Simulation summary

With MACE-MPA-0 (a learned potential that was trained on PBE), at its own relaxed structure and not DFT's, we obtain for CsCl-type ScAu a volume of the conventional unit cell of 39.62 Å³, a number of formula units Z of 1 and a volume per atom of 19.81 Å³. Calculations on B19 TiPt with HISS yield a unit cell volume of 60.59 Å³ and a number of atoms in the cell of 4. Calculations on Te2MoO9 (space group Cmmm) with DFT (PBE) yield a volume of the unit cell (Z = 2) of 359.0 Å³. Calculations on In2GaAl3N6 (space group Cm) with DFT (PBEsol) yield a volume of the conventional unit cell (24 atoms) of 291.2 Å³. Calculations on Sb2Te2SeS (space group P-1) with HISS (remark: doubtful: this method may have relaxed the cell to another structure than the given one) yield a cell volume (12 atoms) of 393.1 Å³. With HSE06 hybrid DFT, we obtain for Mg2Cd2S3Se (space group R3m) a volume of the unit cell (hexagonal axes) of 598.4 Å³ and a number of formula units Z of 3. Calculations on VTiSi4 (space group C2/m) with DFT (PBEsol) yield a volume of the unit cell of 319.4 Å³ and a number of formula units Z of 4. With r²SCAN+SOC, we obtain for AlAgSeS (space group P3m1) a conventional cell volume of 238.2 Å³ and a number of atoms in the cell of 12.